First-principles data

- kesterite SnCdCu<sub>2</sub>Se<sub>4</sub>: r2SCAN density ρ 5.690 g/cm^3, average nearest-neighbor distance 2.467 Å, cell length a 5.802 Å, lattice parameter c 11.69 Å, mean bond length between the Cd site and its 4 nearest neighbours 2.654 Å; vs experimental value: SnCdCu2Se4 (tetragonal, I-42m): density = 5.76 g/cm³
- Al<sub>4</sub>Ga<sub>2</sub>O<sub>9</sub> in P-3c1: r2SCAN density ρ 4.88 g/cm^3, formation energy with respect to competing phases 14 meV/atom, cohesion energy 5.93 eV atom⁻¹
- Tl<sub>5</sub>Mg<sub>7</sub> in Cmmm: r2SCAN+rVV10 density ρ 7.10 g/cm^3, formation energy with respect to competing phases 20 meV/atom, cohesion energy 2.07 eV atom⁻¹, total density of states (TDOS) at E<sub>F</sub> 0.36 per eV per atom
- non-crystalline germanium-antimony-tellurium-selenium (10 at.% Ge, 5 at.% Sb, 19 at.% Te and 66 at.% Se): r2SCAN+rVV10 (remark: a learned potential made the glass) density ρ 4.715 g/cm^3, E-modulus 16.121 GPa, mean coordination number ⟨r⟩ 2.323, bond length (mean) 2.494 Å, formation energy per atom (E<sub>form</sub>) -0.032 eV atom⁻¹
- Al<sub>3</sub>PtZr<sub>2</sub> in R-3m: r2SCAN density ρ 7.37 g/cm^3, formation energy with respect to competing phases -17 meV/atom, cohesion energy 5.53 eV atom⁻¹, total density of states (TDOS) at E<sub>F</sub> 0.30 per eV per atom
- NiCuF<sub>5</sub> in Immm: r2SCAN+U density ρ 4.31 g/cm^3
- Sn<sub>3</sub>Si in Pmma: r2SCAN density ρ 5.128 g/cm^3, average nearest-neighbor distance 2.685 Å, cell length a 4.438 Å, b-axis lattice constant 4.437 Å, lattice parameter c 12.64 Å, mean bond length between the Sn site and its 4 nearest neighbours 2.751 Å
- Mg3N2 in P63/mmc: r2SCAN density ρ 2.68 g/cm^3, cohesion energy 3.80 eV atom⁻¹; vs experimental value: Mg3N2 (Ia-3): cohesive energy = 439.58 kcal/mol, or 3.8124 eV per atom (0 K); Mg3N2 (Mn2O3 type, Ia-3): density = 2.712 g/cm³
- ZnTlF<sub>3</sub> in Pm-3m: r2SCAN density ρ 7.75 g/cm^3, formation energy with respect to competing phases -8 meV/atom, cohesion energy 3.59 eV atom⁻¹
- non-crystalline Al<sub>24.7</sub>Si<sub>7.5</sub>Zr<sub>5.2</sub>O<sub>62.5</sub>: r2SCAN+rVV10 (remark: a learned potential made the glass) density ρ 3.381 g/cm^3, E-modulus 130.883 GPa, cation coordination number (mean) 4.703, bond length (mean) 1.842 Å, formation energy per atom (E<sub>form</sub>) -3.216 eV atom⁻¹
- non-crystalline silicon-arsenic-selenium (21 at.% Si, 13 at.% As and 66 at.% Se): r2SCAN+rVV10 (remark: a learned potential made the glass) density ρ 3.666 g/cm^3, E-modulus 12.561 GPa, mean coordination number ⟨r⟩ 2.547, bond length (mean) 2.334 Å, formation energy per atom (E<sub>form</sub>) -0.276 eV atom⁻¹
- non-crystalline Si<sub>22.2</sub>Sc<sub>9.3</sub>La<sub>7.4</sub>O<sub>44.6</sub>N<sub>16.5</sub>: a learned potential density ρ 3.768 g/cm^3, number density of atoms 75.332 atoms/nm³, mean coordination number (CN) of cations 5.038
- In<sub>3</sub>GaZn<sub>2</sub>Ba<sub>6</sub> in Immm: r2SCAN density ρ 5.165 g/cm^3, average nearest-neighbor distance 3.613 Å, mean bond length between the Ga site and its 8 nearest neighbours 3.626 Å
- CrAlScFeTe<sub>6</sub> in P-1: r2SCAN+rVV10 density ρ 5.39 g/cm^3, formation energy with respect to competing phases 77 meV/atom, cohesion energy 3.72 eV atom⁻¹, total density of states (TDOS) at E<sub>F</sub> 0.28 per eV per atom
- PtCs<sub>2</sub>C<sub>2</sub> in P-3m1: r2SCAN density ρ 5.51 g/cm^3, formation energy with respect to competing phases -52 meV/atom, cohesion energy 4.63 eV atom⁻¹
- tetragonal DyIr2Si2 in I4/mmm, no. 139: r2SCAN density ρ 12.26 g/cm^3, formation energy with respect to competing phases -100 meV/atom, total density of states (TDOS) at E<sub>F</sub> 0.36 per eV per atom
- Sb<sub>2</sub>CuTe<sub>4</sub> in P3m1: r2SCAN+rVV10 density ρ 6.444 g/cm^3, average nearest-neighbor distance 2.799 Å, cell length a 4.033 Å, lattice parameter c 14.95 Å, mean bond length between the Cu site and its 4 nearest neighbours 2.537 Å
- ReU<sub>2</sub> in C2/m: r2SCAN density ρ 19.80 g/cm^3, formation energy with respect to competing phases -22 meV/atom, cohesion energy 6.20 eV atom⁻¹, total density of states (TDOS) at E<sub>F</sub> 1.25 per eV per atom
- Ni2O3 in Ia-3: r2SCAN+U density ρ 5.81 g/cm^3, formation energy with respect to competing phases 81 meV/atom, total density of states (TDOS) at E<sub>F</sub> 0.28 per eV per atom; vs experimental value: Ni2O3 (phase not stated): density = 4.83 g/cm³
- Rb<sub>2</sub>O<sub>2</sub> in Immm, spin-unpolarized: r2SCAN+U density ρ 3.81 g/cm^3; vs experimental value: Rb2O2 (orthorhombic, Immm): density = 3.65 g/cm³
- MgSnS2 in P4/mmm: r2SCAN density ρ 4.020 g/cm^3, average nearest-neighbor distance 2.774 Å
- Hg<sub>5</sub>SeS<sub>4</sub> in P3m1: r2SCAN+rVV10 density ρ 7.65 g/cm^3, formation energy with respect to competing phases 45 meV/atom, cohesion energy 2.07 eV atom⁻¹
- Si3CN4 in Pm: r2SCAN density ρ 2.979 g/cm^3, average nearest-neighbor distance 1.634 Å, cell length a 4.559 Å, b-axis lattice constant 2.778 Å, lattice parameter c 6.703 Å, lattice angle β of the conventional cell 91.14 degrees
- Sc<sub>2</sub>CuTe<sub>2</sub>F<sub>4</sub> in Cmcm: r2SCAN+rVV10 density ρ 4.53 g/cm^3, formation energy with respect to competing phases 44 meV/atom, cohesion energy 5.12 eV atom⁻¹, total density of states (TDOS) at E<sub>F</sub> 0.19 per eV per atom